crystal & space group & system & functional & Seebeck coefficient at 300 K and a carrier concentration of 1e+18 cm⁻³ [uV/K] & Seebeck coefficient at 300 K and a carrier concentration of 1e+19 cm⁻³ [uV/K] & Seebeck coefficient at 300 K and a carrier concentration of 1e+20 cm⁻³ [uV/K] & Seebeck coefficient at 300 K and a carrier concentration of 1e+21 cm⁻³ [uV/K] \\
\hline
PbZr3O4F6 & Fm-3m & electrons & r²SCAN with spin–orbit coupling & -657 & -459 & -264 & -85 \\